Li₁₁Sm₃Os₂ [#123] by DFT-r2SCAN => unit cell volume (Z = 1) 350.4 Å³
CaRuIrSi₂ [#119] by MS1 => volume of the conventional unit cell (Z = 2) 167.2 Å³
Y₂TiMoO₈ [#82] by DFT-r2SCAN => conventional cell volume (Z = 2) 290.9 Å³
Pb₂SrS₃ [#164] by PET-OMAD-S (machine-learned potential) => volume of the conventional unit cell 157.1 Å³, number of atoms in the cell 6
ZrSe [#109] by GFN1-xTB (tight binding) => volume of the conventional unit cell (Z = 4) 176.7 Å³
MgSiP2 [Pna21] by DFT-PBE => volume of the unit cell 341.3 Å³, number of atoms in the cell 16
ZrSi2S6 [C2/c] by r²SCAN+rVV10 => cell volume 780.5 Å³, number of formula units Z 4, volume per atom 21.68 Å³
Cs₂HfS₃ [#11] by DFT-PBEsol => cell volume V 342.0 Å³, number of atoms in the cell 12, volume per atom 28.50 Å³
Ru₅Pt [#189] by DFT-r2SCAN => volume of the conventional unit cell 82.56 Å³, number of formula units Z 1
TlBi₂InTe₄ [#166] by r²SCAN+rVV10 => unit cell volume (hexagonal axes) 811.9 Å³, number of formula units Z 3
Cd₃TeS₂ [#43] by r²SCAN+rVV10 => unit-cell volume 2676 Å³, number of formula units Z 16, volume per atom 27.87 Å³
Ni₇Pt₂ [#162] by MACE-MPA-0 (machine-learned potential) => unit cell volume (9 atoms) 109.9 Å³, volume per atom 12.21 Å³
BiMn₂InO₆ [#146] by DFT-PBE => cell volume V (hexagonal axes, 30 atoms) 362.4 Å³
BaSrZr₂O₆ [#25] by MACE-MPA-0 (machine-learned potential) => cell volume V 151.4 Å³, number of formula units Z 1
CaPtInSn [#12] by DFT-r2SCAN => cell volume (16 atoms) 362.4 Å³
Ti₃In [#139] by DFT-PBEsol => cell volume V (Z = 2) 139.4 Å³
CaCdC2O6 [R-3] by DFT-PBEsol => unit cell volume (hexagonal axes, Z = 3) 355.1 Å³
BaNb₂O₆ [#55] by AM05 => conventional cell volume (Z = 2) 247.7 Å³, volume per atom 13.76 Å³
Sr₂(HSO₄)₂(SO₄) [#15] by r²SCAN+rVV10 => unit cell volume 904.4 Å³, number of formula units Z 4
Ge3Sn [Cm] by PET-OMat-S (machine-learned potential) => cell volume V 216.7 Å³, number of atoms in the cell 8
LiBeOF [#164] by DFT-r2SCAN => unit cell volume (8 atoms) 59.04 Å³
Nb₂SnB₃ [#65] by DFT-r2SCAN => unit cell volume 304.6 Å³, number of formula units Z 4, volume per atom 12.69 Å³
β-Zr by rev-vdW-DF2 => volume of the conventional unit cell 44.88 Å³, number of atoms in the cell 2
PbBrI [#62] by DFT-PBEsol => conventional cell volume 393.4 Å³, number of formula units Z 4, volume per atom 32.78 Å³
Bi₂O₂Te [#139] by DFT-r2SCAN => cell volume V 203.9 Å³, number of formula units Z 2, volume per atom 20.39 Å³
PdPt₄Te [#8] by DFT-PBEsol => conventional cell volume (Z = 2) 193.9 Å³
TaTi₂Al₄ [#139] by PET-OMAD-S (machine-learned potential) => unit cell volume (Z = 2) 223.2 Å³, volume per atom 15.94 Å³
Ba3SrNb2O9 [P-3m1] by SG4 => unit cell volume 233.1 Å³, number of formula units Z 1
SiSn [#194] by DFT-PBEsol => volume of the conventional unit cell 214.1 Å³, number of atoms in the cell 8
Sn₂CO₆ [#21] by DFT-PBE => conventional cell volume 303.6 Å³, number of formula units Z 2, volume per atom 16.87 Å³
MgCdTi2N4 [Pc] by DFT-PBEsol => conventional cell volume (16 atoms) 208.2 Å³
NaNd3GeS7 [P63] by DFT-HSE06 => unit cell volume 531.6 Å³, number of formula units Z 2